Computed values

Q: What does r2SCAN give for YGe in Cmcm, No. 63?
A: The cell volume V is 365.6 Å³ and the number of formula units Z is 8.

Task: estimate the HSE06 result for VGe in P2_13, No. 198.
Answer: unit-cell volume 111.7 Å³ and number of formula units Z 4

Q: What does PBEsol+D3 give for CdZnO2 in P3m1, No. 156?
A: The cell volume V is 165.8 Å³, the number of formula units Z is 3 and the volume per atom is 13.81 Å³.

Task: estimate the AM05 result for Y2AuIn in P4/mmm.
Answer: volume of the conventional unit cell (Z = 1) 96.30 Å³